Simulation summary

r²SCAN with HSE06's shift predicts that amorphous Zr56Hf37La7 oxynitride with 35% N (remark: a learned potential made the glass) has a theoretical Tauc gap energy ET of 3.410 eV and a refractive index (633 nm) of 2.411.
r²SCAN with HSE06's shift gives Nb0.35Si0.07Te0.58O2.17 glass (remark: a learned potential made the glass) a theoretical Tauc gap energy ET of 3.67 eV and a refractive index (633 nm) of 2.147.
r²SCAN with HSE06's shift gives Se0.71S0.16Ge0.08As0.05 glass (remark: a learned potential made the glass; this method failed a lab check: Tauc gap, between like materials) a theoretical Tauc gap energy ET of 1.646 eV.
r²SCAN with HSE06's shift gives Ti0.61Sc0.39O1.8 glass (remark: a learned potential made the glass) a theoretical Tauc gap energy ET of 4.206 eV and a refractive index (633 nm) of 2.317.
r²SCAN with HSE06's shift predicts that Se0.45Ge0.35Sb0.2 glass (remark: a learned potential made the glass; this method failed a lab check: Tauc gap, between like materials) has a theoretical Tauc gap energy ET of 0.734 eV.
r²SCAN with HSE06's shift gives aluminum magnesium oxynitride glass (Al0.7Mg0.3O0.606N0.496) (remark: a learned potential made the glass) a theoretical Tauc gap energy ET of 3.820 eV and a refractive index (633 nm) of 1.870.
r²SCAN with HSE06's shift gives As0.38Ge0.32Se0.3 glass (remark: a learned potential made the glass; this method failed a lab check: Tauc gap, between like materials) a theoretical Tauc gap energy ET of 0.944 eV.
r²SCAN with HSE06's shift predicts that amorphous Nb35Ta24Ti16Te25 oxide (remark: a learned potential made the glass) has a theoretical Tauc gap energy ET of 3.925 eV and a refractive index (633 nm) of 2.168.
r²SCAN with HSE06's shift gives Zr0.44La0.22Si0.2Hf0.14O1.89 glass (remark: a learned potential made the glass) a theoretical Tauc gap energy ET of 5.29 eV and a refractive index (633 nm) of 2.023.
r²SCAN with HSE06's shift predicts that amorphous Si81Ba19 oxide (remark: a learned potential made the glass) has a theoretical Tauc gap energy ET of 6.479 eV and a refractive index (633 nm) of 1.538.
r²SCAN with HSE06's shift predicts that Al0.51Si0.49O1.75 glass (remark: a learned potential made the glass) has a theoretical Tauc gap energy ET of 6.334 eV and a refractive index (633 nm) of 1.570.
r²SCAN with HSE06's shift gives Se0.63Ge0.37 glass (remark: a learned potential made the glass; this method failed a lab check: Tauc gap, between like materials) a theoretical Tauc gap energy ET of 1.338 eV.
r²SCAN with HSE06's shift predicts that Se0.4S0.34Ge0.26 glass (remark: a learned potential made the glass; this method failed a lab check: Tauc gap, between like materials) has a theoretical Tauc gap energy ET of 1.972 eV.
r²SCAN with HSE06's shift gives amorphous Hf57W30La8Ta5 oxide (remark: a learned potential made the glass) a theoretical Tauc gap energy ET of 4.338 eV and a refractive index (633 nm) of 2.036.
r²SCAN with HSE06's shift gives Sb0.52S0.34Ge0.14 glass (remark: a learned potential made the glass; this method failed a lab check: Tauc gap, between like materials) a theoretical Tauc gap energy ET of 0.291 eV.